First-principles data

half-Heusler BiPtGd by r²SCAN+rVV10 => K_0 99 GPa
tetragonal Zn₃Co (space group I4/mmm, tetragonal), keeping the CoNi₃ lattice by PBEsol => calculated bandgap energy 0.00 eV
orthorhombic CuCs₂PS₄ (space group Fddd, orthorhombic) by r²SCAN+rVV10 => density of states effective mass for electrons 0.81 m0, effective DOS N_c (T = 300 K) 1.8e+19 cm^-3, energy separation between the two lowest conduction bands 0.41 eV, valence-band hole effective mass 2.8 m0, hole DOS mass m_dh 4.1 m0, effective density of states for holes at T = 300 K 2.1e+20 cm^-3
cubic Cu₃Tb₃Sb₄ (space group I4̄3d, cubic), v_Tb by HSE06 (remark: 4f levels left out) => (0/−) level relative to the valence band maximum 0.01 eV, (0/−) level's depth below the conduction band minimum 0.56 eV, (−/2−) level relative to the valence band maximum 0.05 eV, (−/2−) level's depth below the conduction band minimum 0.52 eV, (2−/3−) level relative to the valence band maximum 0.12 eV, (2−/3−) level's depth below the conduction band minimum 0.46 eV
monoclinic Sn₃CaS₄ (space group Pm, monoclinic) by r²SCAN and r²SCAN+rVV10 (remark: signs depend on the cell's orientation) => Pockels tensor component r62 -9.65 pm/V, Pockels tensor component r11 -5.28 pm/V, Pockels tensor component r53 -4.73 pm/V, Pockels tensor component r21 -4.05 pm/V, Pockels tensor component r51 3.70 pm/V, Pockels tensor component r33 -3.68 pm/V
tetragonal GaZn₃Pd₄Sr₂ (space group P4̄m2, tetragonal) by r2SCAN => elastic shear modulus 21.0 GPa, elastic modulus (E) 58.2 GPa, ν 0.38, volumetric mass density 7.32 g/cm3, modulus of hydrostatic compression 82.6 GPa, A_U 0.75
ZnAlON (space group Pmc21), holes by HSE06+SOC => Seebeck coefficient α for a doping density of 1e+18/cm³ at 900 K 759 μV/K, Seebeck coefficient α for a doping density of 1e+19/cm³ at 900 K 560 μV/K, Seebeck coefficient α for a doping density of 1e+20/cm³ at 900 K 363 μV/K, Seebeck coefficient α for a doping density of 1e+21/cm³ at 900 K 176 μV/K
Pb5Se3Te2 (space group C2/m) by HSE06 => calculated minimum direct band gap 0.967 eV
rhombohedral InAg₂TlBr₆ (space group R3, rhombohedral) by r²SCAN+rVV10 => shortest In–Br bond length 2.70 Å, shortest Ag–Br bond length 2.82 Å, shortest Tl–Br bond length 3.16 Å
VFeSb (space group F-43m) by HSEsol+SOC => calculated bandgap energy 1.38 eV
tetragonal AlAuAg₂ (space group P4/mmm, tetragonal) by AM05 (remark: without LO-TO splitting) => top zone-centre optical mode 264 cm^-1
monoclinic Sc₃BiS₆ (space group P2₁/m, monoclinic), at a temperature of 300 K by r2SCAN => κ_lat 1.6 W/(m K), lattice thermal conductivity without isotope scattering 1.6 W/(m K), κ_L at 100 nm grain size 1.4 W/(m K), lattice thermal diffusivity (D_lat) 0.89 mm²/s, C_V/V 1.80 MJ/(m³ K), heat-capacity-weighted anharmonic phonon linewidth as a percentage of frequency 3.1